Calculated properties

Cr$_8$N (P4$_2$/mnm)
functional: r²SCAN
cell volume V: 219.1 Å³
number of formula units Z: 2

Pb5Ge4Sn (Imm2)
functional: PBEsol
unit cell volume (20 atoms): 653.2 Å³

β′-NbRu
functional: r²SCAN
unit cell volume (Z = 1): 31.92 Å³

TaV5 (P-3m1)
functional: PET-OMat-S (machine-learned potential)
unit cell volume (6 atoms): 85.87 Å³
volume per atom: 14.31 Å³

Zr$_3$Au$_6$Fe$_2$Co (C2/m)
functional: PET-OMat-S (machine-learned potential)
conventional cell volume: 402.1 Å³
number of atoms in the cell: 24

MgCd$_2$Sc$_6$Zn$_3$ (Cmmm)
functional: PET-MAD-S 1.6 (machine-learned potential)
unit-cell volume: 488.6 Å³
number of atoms in the cell: 24
volume per atom: 20.36 Å³

Tl2BeCl4 (Pnma)
functional: r2SCAN+rVV10
cell volume V: 715.1 Å³
number of formula units Z: 4
volume per atom: 25.54 Å³

TiInSn (P2$_1$/m)
functional: PBEsol
unit cell volume: 121.2 Å³
number of formula units Z: 2

beta-InSe (P6$_3$/mmc)
functional: rev-vdW-DF2
unit cell volume: 237.0 Å³
number of formula units Z: 4

Ga4PAsSb2 (P3m1)
functional: rSCAN
unit cell volume (8 atoms): 201.3 Å³

Fe2Pd6Au (C2/m)
functional: r²SCAN
volume of the conventional unit cell: 265.5 Å³
number of atoms in the cell: 18

ZrCuSi (P4/nmm)
functional: r²SCAN
cell volume: 93.48 Å³
number of formula units Z: 2

GaAlAs2 (Pmc21)
functional: MACE-MPA-0 (machine-learned potential)
cell volume: 189.1 Å³
number of atoms in the cell: 8

HfNb$_3$Ti$_2$N$_6$ (P3m1)
functional: PET-OMAD-S (machine-learned potential)
conventional cell volume: 122.6 Å³
number of atoms in the cell: 12

YLuPt$_2$Sb$_2$ (P$\bar{4}$m2)
functional: PET-OMAD-S (machine-learned potential)
cell volume V: 137.1 Å³
number of atoms in the cell: 6

TiVO$_4$ (Pmn2$_1$)
functional: PBE
unit cell volume (12 atoms): 137.4 Å³

CsCl-type CaPd
functional: r²SCAN
volume of the unit cell: 43.02 Å³
number of formula units Z: 1

Y$_3$Sb$_2$Te (P$\bar{3}$m1)
functional: PBEsol
volume of the conventional unit cell: 171.2 Å³
number of atoms in the cell: 6
volume per atom: 28.53 Å³

Cl$_2$O (Imm2)
functional: rev-vdW-DF2
unit cell volume: 142.9 Å³
number of formula units Z: 2
volume per atom: 23.81 Å³

Sc$_5$Al$_2$P$_7$ (C2/m)
functional: vdW-DF-cx
volume of the unit cell (Z = 2): 501.3 Å³
volume per atom: 17.90 Å³

MgHfZr$_4$N$_6$ (P$\bar{3}$m1)
functional: r²SCAN
cell volume (12 atoms): 141.5 Å³

Ag$_2$Cu$_3$Al$_5$ (C2/m)
functional: PBEsol
cell volume (Z = 2): 300.5 Å³

Al$_3$GaF$_{12}$ (Im$\bar{3}$m)
functional: PET-MAD-S 1.6 (machine-learned potential)
conventional cell volume: 386.1 Å³
number of atoms in the cell: 32

Lu$_6$TeO$_{12}$ (R$\bar{3}$)
functional: MACE-MPA-0+D3(BJ) (machine-learned potential)
cell volume (hexagonal axes, 57 atoms): 720.4 Å³